First-principles data

Hf₂ZrC₃ (space group #139), (110) facet, film 6.9 angstroms in thickness by r2SCAN+SOC (remark: doubtful: it includes the strain energy of another functional's geometry) -> E_surf 1.85 J/m2
Ga₃O₃N (space group #44), (001) facet by DFT-r2SCAN (remark: may be polar) -> E_surf 1.74 J/m2
BaCuP (space group #194), (101̄2) facet, terminated by CuP over 2 Ba by DFT-r2SCAN -> E_surf 0.64 J/m2
calcium-ferrite-type CaGa2O4 (space group Pnma), (001) surface by DFT-r2SCAN -> E_surf 1.31 J/m2
Ba2Nb15O32 (space group R-3), (01-12) surface by DFT-r2SCAN (remark: perhaps lowered by a distortion) -> E_surf 1.13 J/m2
CaPbAl₄O₈ (space group #44), (211) facet by DFT-r2SCAN -> E_surf 1.47 J/m2
MnRu2Ga2Ge (space group P4mm), (103) surface by DFT-r2SCAN -> E_surf 1.27 J/m2
Hf₂AlC MAX phase, (101̄0) facet, film 11.2 angstroms in thickness by r2SCAN+D3(BJ) (remark: doubtful: it includes the strain energy of another functional's geometry) -> E_surf 2.83 J/m2
InPO₄ (space group #82), (100) facet, film 7.8 angstroms in thickness by DFT (LDA) (remark: doubtful: it includes the strain energy of another functional's geometry) -> E_surf 0.32 J/m2
MgCdZn2S4 (space group I-42m), (110) surface by DFT-r2SCAN -> E_surf 0.55 J/m2
Sr₅Pt₉P₇ (space group #174), (202̄1) facet by r2SCAN+rVV10 -> E_surf 1.07 J/m2
orthorhombic SrSnO₃ (space group #62), (101) facet by r2SCAN+rVV10 -> E_surf 1.53 J/m2
Ca2Mg(CO3)3 (space group P212121), (001) surface by DFT-r2SCAN -> E_surf 0.37 J/m2
Mn₂Fe (space group #139), (103) facet by DFT-r2SCAN -> E_surf 2.08 J/m2
Tl2Hg4Zn3Sn3O16 (space group P2), (101) surface by DFT-r2SCAN -> E_surf 1.01 J/m2
Cd₂HgSSe₂ (space group #156), (112̄0) facet, film 10.6 angstroms in thickness by DFT-HSE06 -> E_surf 0.27 J/m2
IrCdIn (space group #47), (111) facet by DFT-r2SCAN -> E_surf 1.15 J/m2
Ba₂Bi₂O₂S₃ (space group #12), (201̄) facet, terminated by S over Bi by r2SCAN+rVV10 -> E_surf 0.49 J/m2
alpha-Hg, (101̄4) facet by r2SCAN+rVV10 -> E_surf 0.59 J/m2
CsYAgTe₃ (space group #63), (011) facet by r2SCAN+rVV10 -> E_surf 0.42 J/m2
NbCoNiAl (space group #216), (110) facet, film 6.3 angstroms in thickness by DFT-PBEsol -> E_surf 2.10 J/m2
Tl₂PdHgCl₆ (space group #12), (100) facet, film 10.3 angstroms in thickness by HSE12s (remark: doubtful: it includes the strain energy of another functional's geometry) -> E_surf 0.07 J/m2
SrMn₂F₆ (space group #162), (101̄1) facet, film 14.0 angstroms in thickness by DFT-r2SCAN -> E_surf 0.48 J/m2
CoPt₈ (space group #139), (100) facet, film 8.2 angstroms in thickness by DFT-r2SCAN -> E_surf 2.25 J/m2